Simulation summary

Formula; Symmetry; Case; Theory; Remark; Result
Hg₂Ta₂O₇ (mercury tantalum oxide); Fd3̄m, no. 227; -; r2SCAN shifted to the HSE06 gap; -; "refractive index in the long-wavelength limit 2.32; high-frequency relative permittivity 5.39; index of refraction n for 589 nm light 2.44; direct absorption onset at α = 1 μm⁻¹ 2.71 eV; calculated E_onset − Eg 0.62 eV; direct absorption onset at α = 10 μm⁻¹ 3.87 eV"
Sr₂GaNbO₆ (strontium gallium niobium oxide); I4/m, no. 87; point defect Va_Sr; r2SCAN with HSE06 band edges; further charges may be stable; emission linewidth at 300 K for electron capture by the -1 charge state 0.67 eV
Rb₂CuZnF₆ (rubidium copper zinc fluoride); P4/mmm, no. 123; -; r2SCAN; -; "Cu–F nearest-neighbor distance 2.00 angstrom; Zn–F nearest-neighbor distance 2.06 angstrom; Rb–F nearest-neighbor distance 2.87 angstrom"
UPS; P4/nmm, no. 129; -; r2SCAN; -; "average partial charge on uranium by Bader partitioning 1.86 e; average partial charge on phosphorus by Bader partitioning -0.66 e; average partial charge on sulfur by Bader partitioning -1.20 e"
Zr-W-Zn compound Zr₂WZn; P4/mmm, no. 123; -; r2SCAN; -; maximum ρλ over the transport axes 15.5 ×10⁻¹⁶ Ω m²
CaCu2Zn2B; P4/mmm; -; HSE06; -; "single-crystal elastic constant C33 145.9 GPa; single-crystal elastic constant C44 47.94 GPa; Poisson's ratio (Hill) 0.282; polycrystalline P-wave velocity 5.070 km/s; S-wave velocity of the polycrystalline material 2.793 km/s; elastic-constant Debye temperature TD 372.3 K"
Pd₁₃Te₃ (palladium telluride); Fd3̄m, no. 227; -; r2SCAN; -; resistivity ρ at 300 K 47 μΩ·cm
Hf2Co; Pnma; -; r2SCAN; -; Fermi-level density of states 0.73 per eV per atom